DFT results

Si, Ge_Si-Hᵢ associate; hybrid DFT (HSE06); ε(+/-) − E_v 0.73 eV; E_c − ε(+/-) 0.42 eV
(100) Mg₃PdGa₃ surface (space group C2/m), terminated by half a plane of Mg, with Pd beneath; DFT (r2SCAN); γ_surf 1.1 J m-2
MoNi₂Ir (space group Pnma); DFT (r2SCAN); R at λ = 450 nm 68 %; R at λ = 550 nm 65 %; R at λ = 633 nm 64 %; R at λ = 650 nm 63 %
C15 NbCr₂ (space group Fd3̄m), neutral V_Nb, Nb-rich; DFT (r2SCAN); formation energy before relaxation 4.51 eV
Ba₄Ti₃O₁₀ (space group Fmm2), Al_Ti, site 8c at 0 0.14 0.49; r2SCAN with HSE06 band edges; unpaired-electron count n_unp at a net charge of +1 0.00; unpaired-electron count n_unp at a net charge of 0 1; unpaired-electron count n_unp at a net charge of -1 0.00
InNbF₆ (space group R3̄); DFT (r2SCAN); number of electrons in occupied 5s states per In atom 1.9; occupied In 5s band center relative to the valence band maximum -0.61 eV; number of electrons in occupied 5p states per In atom 0.3; occupied In 5p band center relative to the valence band maximum -4.70 eV; number of electrons in occupied 4d states per Nb atom 2.2; occupied Nb 4d band center relative to the valence band maximum -5.70 eV
Pb2(C2O4)Cl2 (space group C2/m), electrons; r2SCAN with spin–orbit coupling; thermoelectric power at 600 K and a carrier density of 1e+18 cm⁻³ -758 uV/K; thermoelectric power at 600 K and a carrier density of 1e+19 cm⁻³ -560 uV/K; thermoelectric power at 600 K and a carrier density of 1e+20 cm⁻³ -362 uV/K; thermoelectric power at 600 K and a carrier density of 1e+21 cm⁻³ -166 uV/K
ordered Hf₀.₂₅Zr₀.₅Ti₀.₂₅O₂ (space group C222); DFT-PBEsol; volume 13 Å³/atom
Ru₆PtNi₂ (space group P3̄m1); PET-OMat-S (machine-learned potential) (remark: without LO-TO splitting); top zone-centre optical mode 241 cm^-1
C₉H₈ClNO₃ (space group P1̄); r2SCAN+rVV10 shifted to the HSE06 gap; photon energy hν at the 1 per micron onset of direct absorption 4.25 eV; calculated absorption onset energy minus bandgap 0.14 eV; photon energy hν at the 10 per micron onset of direct absorption 4.25 eV; α_direct at λ = 589 nm 0.00 per μm; theoretical maximum power conversion efficiency of a 0.5 μm thick solar cell from direct absorption 0.0 %
CaAl₂C₂ (space group P3̄m1); DFT (r2SCAN); net spin moment 0.0 μB/atom
Na₈Ga₂O₇ (space group P2₁/c), Mg_Ga, site 4e at 0.19 0.72 0.15, in the growth that favours it most; r2SCAN with HSE06 band edges (remark: further charges may be stable); defect formation energy ΔH_D,q (q = -1, E_F = E_V) 2.37 eV
Y₂Pt₄AgGa₃ (space group P4̄m2); DFT (r2SCAN); heat of formation -0.9 eV atom⁻¹
Mn₂FeIr₂CoGa₂ (space group P4̄m2); MACE-MPA-0 (machine-learned potential); lowest zone-centre optic mode frequency (negative when imaginary) 68.68 cm^-1
LiSrScCl₆ (space group P3̄1c); r2SCAN+rVV10; number of electrons in occupied 3d states per Sc atom 1.5; number of electrons in occupied 3p states per Cl atom 5.6; occupied Cl 3p band center relative to the valence band maximum -1.22 eV
Cu2CdSiTeSe3 (space group Cm), Cr on Cu's site; r2SCAN with HSE06 band edges; zero-phonon line for hole capture in charge state 0 0.78 eV; Franck–Condon shift for hole capture at charge 0 0.10 eV; peak photon energy emitted if hole capture by the 0 charge state is radiative 0.67 eV; photoluminescence linewidth at 300 K for recombination of a valence-band hole with the defect in charge state 0 0.17 eV